{"formula": "C26H38CuN4O8", "sg": "P1", "xc": "r²SCAN+rVV10", "net spin moment [Bohr magnetons per atom]": 0.01}
{"formula": "BiIn5Sn", "sg": "P4/mmm", "xc": "r2SCAN meta-GGA", "resistivity × MFP, worst axis [×10⁻¹⁶ Ω m²]": 11.8}
{"formula": "AgNiIn2", "sg": "P-6m2", "xc": "r2SCAN meta-GGA", "volume per atom [Å³/atom]": 18.3}
{"formula": "amorphous C86H14 (2.292 g/cc)", "xc": "r²SCAN+rVV10", "remark": "a learned potential made the glass", "Young's modulus [GPa]": 270.296, "mean coordination number": 3.223, "average nearest-neighbor bond length [Å]": 1.460, "energy of formation from the elements [eV atom⁻¹]": 0.477, "p [GPa]": 4.002}
{"formula": "GaGe2Si2As", "sg": "P212121", "xc": "r²SCANh", "remark": "without LO-TO splitting", "highest optical phonon frequency at Γ [cm-1]": 414}
{"formula": "film of ScGe(001) on Te(10-10), fit 2", "xc": "r²SCAN+rVV10", "remark": "this method failed a lab check: work of separation", "work of interfacial separation [J m-2]": 1.30}
{"formula": "C18H18N4NiO6", "sg": "P-1", "xc": "r²SCAN+rVV10", "stiffness matrix element C11 [GPa]": 27.4, "stiffness matrix element C12 [GPa]": 18.8, "stiffness matrix element C13 [GPa]": 19.1, "stiffness matrix element C22 [GPa]": 63.7, "stiffness matrix element C23 [GPa]": 11.5, "stiffness matrix element C33 [GPa]": 46.5}
{"formula": "Cd5HgS3Te3", "sg": "Cm", "xc": "HSE06 hybrid DFT", "E_form [eV atom⁻¹]": -0.56}
{"formula": "LaYO2(O2)", "sg": "Cm", "xc": "Boltzmann equation in r²SCAN", "fraction of the phonon thermal conductivity carried by interband tunneling at 300 K (r2SCAN BTE) [%]": 2.13, "lattice thermal conductivity anisotropy κ_max/κ_min at 300 K (r2SCAN)": 1.36, "smallest principal value of the lattice thermal conductivity tensor at 300 K calculated with the r²SCAN functional [W/(m·K)]": 6.88, "mode-averaged phonon linewidth normalized by frequency at 300 K with the r2SCAN meta-GGA [%]": 1.9, "average lattice thermal conductivity at 300 K from the Boltzmann transport equation with r2SCAN [W/(m·K)]": 8.47}
{"formula": "AsRuTe", "sg": "P2_1/c", "case": "Te-site vacancy (V_Te)", "xc": "HSE06 hybrid DFT", "remark": "further charges may be stable", "(+2/+1) defect level above the top of the valence band [eV]": 0.51, "(+2/+1) defect level below the bottom of the conduction band [eV]": 1.13, "(+1/0) defect level above the top of the valence band [eV]": 0.79, "donor ionization energy (+1/0) [eV]": 0.85, "acceptor ionization energy (0/-1) [eV]": 1.12, "(0/-1) defect level below the bottom of the conduction band [eV]": 0.52}
{"formula": "MoN in contact with AlAs(001)", "xc": "r²SCAN with HSE06 band edges", "remark": "this method failed a lab check: a barrier's change between two contacts on one III–V crystal; this method failed a lab check: a barrier's change between two nitrides or other such compounds on Si or Ge", "Schottky barrier height for electrons [eV]": 1.20, "Schottky barrier height for holes [eV]": 0.79}
{"formula": "amorphous N44Si56 (2.608 g/cc)", "xc": "r²SCAN with HSE06's shift", "remark": "a learned potential made the glass; this method failed a lab check: refractive index", "refractive index at 633 nm": 2.747}